Calculated properties

Mg2RhIn (I-4m2) by r2SCAN → imaginary dielectric function ε_2 (interband only) at 3 eV 16, imaginary dielectric function ε_2 (interband only) at 5 eV 6.6